| compound | symmetry | functional | result |
|---|---|---|---|
| CaCu5-type LaNi5 | P6/mmm | r²SCAN+rVV10 | volume of the unit cell 82.86 Å³; number of formula units Z 1 |
| HoIr2 | Fd-3m, no. 227 | vdW-DF2 | volume of the unit cell (24 atoms) 466.1 Å³; volume per atom 19.42 Å³ |
| Ag2Cd2P4Sr3 | P-3m1, no. 164 | DFT (r2SCAN) | volume of the unit cell (Z = 1) 260.0 Å³ |
| FNdTe | Cmme, no. 67 | PET-OMat-S+D3(BJ) (machine-learned potential) | volume of the unit cell (Z = 4) 262.9 Å³ |
| Ir2Ni | Immm | MACE-MPA-0 (machine-learned potential) | volume of the unit cell (Z = 2) 80.24 Å³; volume per atom 13.37 Å³ |
| HgZn3Se4 | P-43m | hybrid DFT (HSE06) | volume of the unit cell 196.9 Å³; number of formula units Z 1; volume per atom 24.62 Å³ |
| ordered Ga0.5Al0.5As | F-43m, no. 216 | MACE-MPA-0 (machine-learned potential) | volume of the unit cell (64 atoms) 1505 Å³ |
| Al2Cu2S3Se | C2, no. 5 | hybrid DFT (HSE06) | volume of the unit cell 311.0 Å³; number of atoms in the cell 16 |